Simulation summary

r2SCAN predicts that BaPbSi$_3$O$_9$ (P$\bar{6}$c2) has an electric field gradient (EFG) V$_{zz}$ at barium nuclei of 15.4 ×10²¹ V/m², an electric field gradient asymmetry η at the barium nucleus of 0.00, a Ba quadrupolar coupling magnitude of 88.0 MHz, a maximum barium nuclear quadrupole resonance (NQR) frequency of 44.0 MHz, an electric field gradient (EFG) V$_{zz}$ at lead nuclei of 0.46 ×10²¹ V/m² and an electric field gradient asymmetry η at the lead nucleus of 0.00.
r2SCAN gives Y$_3$ZrIr$_8$ (R3m) a 450 nm reflectance of 70 %, a 550 nm reflectance of 64 %, a 633 nm reflectance of 69 % and a 650 nm reflectance of 68 %.
r²SCAN+rVV10 gives the (110) surface plane of anti-Ruddlesden–Popper Ba$_4$As$_2$O (I4/mmm) (remark: may be polar) a surface energy per unit area of 1.01 J m⁻².
r2SCAN gives Fe$_3$Ni$_4$Ir (C2/m) a modulus of the Fe atomic spin moment with SO coupling of 3.04 μB, a modulus of the Ni atomic spin moment with SO coupling of 0.78 μB, a modulus of the Ir atomic spin moment with SO coupling of 0.68 μB and a total m$_s$ (with SOC) of 12.36 μB per formula unit.
r²SCAN+U+rVV10 and HSE06 predicts that TiSbS$_3$ (Pnma) has a position of the strongest infrared absorption band of 258 cm^-1, an IR intensity of the most intense mode of 419 km/mol, a total intensity of the IR-active modes of 2361 km/mol and a largest ω$_{LO}$ among the polar modes of 387 cm^-1.
r2SCAN gives Ca$_4$YMg$_5$ (P4/mmm) a spin polarization at E$_F$ of -3 %.
r²SCAN with HSE06 band edges gives a chlorine dopant on an oxygen site (Cl$_\text{O}$) in ilmenite-type magnesium metagermanate (in the growth that favours it most) (remark: further charges may be stable) a formation energy ΔE$_f$ with the Fermi level at the center of the bandgap of 2.58 eV.
r2SCAN predicts that CeNpO$_2$Te (I4mm) has an electron mass m* in the basal (ab) plane of 2.5 m₀ and an electron effective mass along c of 18 m₀.
r2SCAN predicts that a (10-11) slab of gadolinium cobalt zinc boride (GdCo3ZnB) (No. 191) has a surface energy per unit area of 1.95 J m⁻².
r2SCAN gives LaAu$_{10}$Al$_2$ (Fmmm) a 450 nm reflectance of 59 %, a 550 nm reflectance of 68 %, a 633 nm reflectance of 71 % and a 650 nm reflectance of 71 %.
HSE06 predicts that K2NaIBr6 (P-1) has a calculated minimum direct energy gap of 2.47 eV, a bandgap calculated with spin–orbit coupling (SOC) of 2.25 eV and a calculated direct band gap with SOC of 2.34 eV.
B3LYP gives ordered AlP$_{0.5}$Sb$_{0.5}$ (P$\bar{4}$m2) (-2% biaxial strain in the (110) plane) a calculated minimum vertical band gap of 1.800 eV.